- zinc-blende SiGe: LC-ωPBE calculated band gap 5.3 eV [experiment: Si0.5Ge0.5 (alloy, amorphous): optical gap = 1.45 eV (film, hydrogenated a-Si,Ge:H, about 50 at.% Ge, glow discharge, Tauc plot)]
- In8Al2P8BiSb [Pm, No. 6], (010) in-plane biaxial strain of +1%: PBEsol calculated band gap 0.0 eV